DFT results

Calculations on HfTa₃C₄ in #221 with r2SCAN yield an Im ε_inter at ħω = 0.5 eV of 29, an Im ε_inter at ħω = 0.75 eV of 12, an Im ε_inter at ħω = 1 eV of 8.6, an Im ε_inter at ħω = 1.25 eV of 10, an Im ε_inter at ħω = 1.5 eV of 9.0 and an Im ε_inter at ħω = 2 eV of 5.8.
Calculations on a Rh interstitial (Rhᵢ) in orthorhombic LaRhO₃ with r²SCAN with HSE06 band edges yield a N_unpaired (q = +1) of 0.00 and a N_unpaired (q = 0) of 1.
With SOGGA, we obtain for AlZrZnSn in Pmmm an E_form of -0.38 eV atom⁻¹.
With PBEsol, we obtain for TiPdSi2 in P4/mmm (+2% biaxial strain in the (001) plane, other dimensions held) a N(E) within ~0.2 eV of EF of 0.504 states/eV per atom, a Fermi-surface average of vF of 4.239 10⁵ m/s, a strain energy of 12.14 meV atom⁻¹ and a mean in-plane stress (negative in compression) of 6.590 GPa.
With r²SCAN+rVV10, we obtain for LiGe₃As₃ in #160 an intermediate-to-maximum principal plasma frequency ratio of 1, a solar absorptivity of a planar surface of 52 %, a visible light transmittance of a film 10 nm thick of 23 %, a −Re(ε)/Im(ε) at a wavelength of 1064 nm of 0.25, a reflectance R at λ = 1064 nm of 59 % and a polarization contrast in reflectance at 1064 nm of 16 points.
Calculations on the (101̄1) facet of beta-ThSi₂ with r2SCAN yield an E_surf of 0.97 J/m2.
Calculations on HgInBF4 in C2/m with r²SCAN+rVV10 yield an effective electron mass in the b direction of 0.42 m0, an effective mass mn* for electrons 25° away from [101] of 0.46 m0 and an effective mass mn* for electrons 10° away from [101̄] of 3.5 m0.
With r2SCAN, we obtain for Ta2Si on Si(111), with segregated N an areal energy density of the interface of 1.08 J/m2.